At the r2SCAN with spin–orbit coupling level, silver metagermanate (Cmc2₁, No. 36) (remark: The undoped crystal's own electrons and holes change the coefficient by 10 μV/K or more up to 10¹⁸ per cm³ at 300 K, up to 10²⁰ at 600 K and up to 10²⁰ at 900 K, and the second set's often at heavier doping and lower temperature too. Those values, of which some even have their sign reversed, hang on the gap, and on giving electrons and holes the same relaxation time. r2SCAN usually makes a gap too narrow. HSE06 gives these bands a gap of 1.18 eV) shows an intrinsic Seebeck coefficient along the a axis at 300 K of -180 μV K⁻¹, an intrinsic Seebeck coefficient along the a axis at 600 K of -102 μV K⁻¹, an intrinsic Seebeck coefficient along the a axis at 900 K of -85 μV K⁻¹, an intrinsic Sbb(300 K) of -388 μV K⁻¹, an intrinsic Sbb(600 K) of -235 μV K⁻¹ and an intrinsic Sbb(900 K) of -188 μV K⁻¹.
According to HSE06 with spin–orbit coupling, CaCu₄As₂ (R3̄m, No. 166) has an intrinsic Seebeck coefficient along the a axis at 300 K of -4 μV K⁻¹, an intrinsic Seebeck coefficient along the a axis at 600 K of -6 μV K⁻¹, an intrinsic Seebeck coefficient along the a axis at 900 K of -5 μV K⁻¹, an undoped thermopower at 300 K with ∇T along c of -34 μV K⁻¹, an undoped thermopower at 600 K with ∇T along c of -63 μV K⁻¹ and an undoped thermopower at 900 K with ∇T along c of -84 μV K⁻¹.
According to HSE06 with spin–orbit coupling, GaAl₂Sb₃ (Cc, No. 9) has a thermoelectric power of the undoped crystal along its lowest-resistivity direction at 900 K of -254 μV K⁻¹, an intrinsic Seebeck coefficient along the second most conductive axis at 900 K of -93 μV K⁻¹ and a Seebeck coefficient α without doping (third most conductive axis, T = 900 K) of -107 μV K⁻¹.
According to HSE06 with spin–orbit coupling, bismuth diselenide (C2/m, No. 12) has a thermoelectric power of the undoped crystal at 600 K of -275 μV K⁻¹ and a thermoelectric power of the undoped crystal at 900 K of -168 μV K⁻¹.
At the r2SCAN with spin–orbit coupling level, MgZnSnSe₄ (I4̄, No. 82) shows an intrinsic Seebeck coefficient along the a axis at 900 K of -577 μV K⁻¹ and an undoped thermopower at 900 K with ∇T along c of -499 μV K⁻¹.
At the r2SCAN with spin–orbit coupling level, RbInTe₂ (I4/mcm, No. 140) shows a thermoelectric power of the undoped crystal at 600 K of -580 μV K⁻¹ and a thermoelectric power of the undoped crystal at 900 K of -408 μV K⁻¹.
At the HSE06 with spin–orbit coupling level, ordered ZnTe₀.₅Se₀.₅ (P4̄m2, No. 115) shows an intrinsic Seebeck coefficient along the a axis at 900 K of -534 μV K⁻¹ and an undoped thermopower at 900 K with ∇T along c of -647 μV K⁻¹.
According to r2SCAN with spin–orbit coupling, CdSnGeAsP (P1, No. 1) (remark: The undoped crystal's own electrons and holes change the coefficient by 10 μV/K or more up to 10²⁰ per cm³ at 300 K, up to 10²⁰ at 600 K and up to 10²⁰ at 900 K, and the second set's often at heavier doping and lower temperature too. Those values, of which some even have their sign reversed, hang on the overlap, and on giving electrons and holes the same relaxation time. r2SCAN can close a real gap. HSE06 gives these bands a gap of 0.04 eV) has a thermoelectric power of the undoped crystal along its lowest-resistivity direction at 300 K of -4 μV K⁻¹, a thermoelectric power of the undoped crystal along its lowest-resistivity direction at 600 K of -5 μV K⁻¹, a thermoelectric power of the undoped crystal along its lowest-resistivity direction at 900 K of 3 μV K⁻¹, an intrinsic Seebeck coefficient along the second most conductive axis at 300 K of -48 μV K⁻¹, an intrinsic Seebeck coefficient along the second most conductive axis at 600 K of -78 μV K⁻¹ and an intrinsic Seebeck coefficient along the second most conductive axis at 900 K of -80 μV K⁻¹.
According to r2SCAN with spin–orbit coupling, LaYCu₂O₂Se₂ (P4mm, No. 99) has an intrinsic Seebeck coefficient along the a axis at 900 K of -479 μV K⁻¹ and an undoped thermopower at 900 K with ∇T along c of -829 μV K⁻¹.
According to r2SCAN with spin–orbit coupling, InMo₃Te₃ (P6₃/m, No. 176) (remark: The undoped crystal's own electrons and holes change the coefficient by 10 μV/K or more up to 10²⁰ per cm³ at 300 K, up to 10²⁰ at 600 K and up to 10²⁰ at 900 K, and the second set's often at heavier doping and lower temperature too. Those values, of which some even have their sign reversed, hang on the overlap, and on giving electrons and holes the same relaxation time. r2SCAN can close a real gap) has a thermoelectric power of the undoped crystal at 300 K of 22 μV K⁻¹, a thermoelectric power of the undoped crystal at 600 K of 2 μV K⁻¹ and a thermoelectric power of the undoped crystal at 900 K of -6 μV K⁻¹.
According to r2SCAN with spin–orbit coupling, Ruddlesden–Popper Ba₃Hf₂S₇ (I4/mmm, No. 139) (remark: The undoped crystal's own electrons and holes change the coefficient by 10 μV/K or more up to 10¹⁸ per cm³ at 900 K, and the second set's often at heavier doping and lower temperature too. Those values hang on the gap, and on giving electrons and holes the same relaxation time. r2SCAN usually makes a gap too narrow. HSE06 gives these bands a gap of 1.49 eV) has an intrinsic Seebeck coefficient along the a axis at 600 K of -762 μV K⁻¹, an intrinsic Seebeck coefficient along the a axis at 900 K of -515 μV K⁻¹, an undoped thermopower at 600 K with ∇T along c of 1080 μV K⁻¹ and an undoped thermopower at 900 K with ∇T along c of 799 μV K⁻¹.
At the HSE06 with spin–orbit coupling level, orthorhombic BaNi₂P₄ shows an undoped thermopower at 300 K with ∇T along c of 9 μV K⁻¹, an undoped thermopower at 600 K with ∇T along c of 17 μV K⁻¹ and an undoped thermopower at 900 K with ∇T along c of 25 μV K⁻¹.